According to r2SCAN, AlAu₄ [I4/m, #87] has a bandgap calculated with spin–orbit coupling (SOC) of 0.00 eV. When AlAu4 (cubic) is measured, the band gap is 0 eV (metallic, no gap). At the HSE06 level, Ca3TaNb3N8 [R-3m] shows a bandgap calculated with spin–orbit coupling (SOC) of 0.00 eV.